Computed values

We ran r2SCAN on Nb3Mo2WC2N4 (Cm) and found that its conventional cell volume (Z = 2) is 254.3 Å³ and its volume per atom is 10.59 Å³.
When Ga<sub>3</sub>MgRh<sub>4</sub> (Cmmm, No. 65) is calculated with PET-OMAD-S (machine-learned potential), the conventional cell volume is 217.2 Å³ and the number of formula units Z is 2.
When LuOs<sub>2</sub>Sn (Fm-3m, No. 225) is calculated with r2SCAN, the conventional cell volume is 277.9 Å³, the number of formula units Z is 4 and the volume per atom is 17.37 Å³.
We ran r2SCAN on K<sub>2</sub>O<sub>12</sub>P<sub>4</sub>Sr (I-4, No. 82) and found that its conventional cell volume is 562.8 Å³, its number of formula units Z is 2 and its volume per atom is 14.81 Å³.
When AgAsKPaSe<sub>2</sub> (Cmcm, No. 63) is calculated with r2SCAN, the conventional cell volume (24 atoms) is 658.8 Å³.
When Ca2BN2Cl (R-3m) is calculated with PBEsol, the conventional cell volume (hexagonal axes, Z = 3) is 308.9 Å³.
We ran r2SCAN on Ca<sub>4</sub>Nb<sub>2</sub>O<sub>12</sub>TiZr (P-1, No. 2) and found that its conventional cell volume (20 atoms) is 243.6 Å³.
When BrSbSr<sub>4</sub>Te<sub>2</sub> (I4/mmm, No. 139) is calculated with r2SCAN+rVV10, the conventional cell volume (16 atoms) is 581.9 Å³.
We ran PW91 on As<sub>3</sub>Ga<sub>4</sub>P (Pc, No. 7) and found that its conventional cell volume is 371.0 Å³, its number of atoms in the cell is 16 and its volume per atom is 23.19 Å³.
When Ag<sub>3</sub>PdZn (Cm, No. 8) is calculated with PET-MAD-S 1.6 (machine-learned potential), the conventional cell volume (30 atoms) is 485.1 Å³ and the volume per atom is 16.17 Å³.
We ran PBEsol on CaTe (Pm-3m) and found that its conventional cell volume (Z = 1) is 57.92 Å³ and its volume per atom is 28.96 Å³.
We ran r2SCAN on Rh4GeSi3 (Pm) and found that its conventional cell volume is 112.0 Å³ and its number of formula units Z is 1.
When CoRuSb<sub>6</sub> (C2/m, No. 12) is calculated with r2SCAN, the conventional cell volume is 776.6 Å³, the number of atoms in the cell is 32 and the volume per atom is 24.27 Å³.
We ran PET-OMat-S (machine-learned potential) on dimolybdenum carbide (Mo<sub>2</sub>C) (P-31m, No. 162) and found that its conventional cell volume is 112.6 Å³, its number of atoms in the cell is 9 and its volume per atom is 12.51 Å³.
When F<sub>17</sub>K<sub>5</sub>O<sub>6</sub>V<sub>12</sub> (P4/mmm, No. 123) is calculated with r2SCAN+U, the conventional cell volume is 522.0 Å³ and the number of atoms in the cell is 40.
When GaIn<sub>5</sub> (C2/m, No. 12) is calculated with SevenNet-l3i5 (machine-learned potential), the conventional cell volume is 315.6 Å³ and the number of formula units Z is 2.
We ran r2SCAN on Pd2ScO4 (I41/a) and found that its conventional cell volume is 303.8 Å³, its number of formula units Z is 4 and its volume per atom is 10.85 Å³.
We ran r2SCAN+U+rVV10 on Cl<sub>2</sub>FW (Cmcm, No. 63) and found that its conventional cell volume (16 atoms) is 361.1 Å³.
When beta-gallium selenide (P6<sub>3</sub>/mmc, No. 194) is calculated with LDA, the conventional cell volume (Z = 4) is 190.5 Å³.
We ran optPBE-vdW on MgS<sub>2</sub>Te<sub>2</sub>Zn<sub>3</sub> (Pmm2, No. 25) and found that its conventional cell volume (8 atoms) is 205.9 Å³.
We ran PET-OMat-S+D3(BJ) (machine-learned potential) on WS2 (P63/mmc) and found that its conventional cell volume is 105.8 Å³ and its number of formula units Z is 2.
When CrB-type nickel monoboride is calculated with r2SCAN, the conventional cell volume (8 atoms) is 63.20 Å³ and the volume per atom is 7.900 Å³.
When Ba<sub>3</sub>Fe<sub>2</sub>O<sub>9</sub>Zn (P-3m1, No. 164) is calculated with r2SCAN+U, the conventional cell volume is 188.2 Å³ and the number of formula units Z is 1.
When AgF<sub>7</sub>Nb (P1, No. 1) is calculated with r2SCAN, the conventional cell volume (9 atoms) is 123.3 Å³.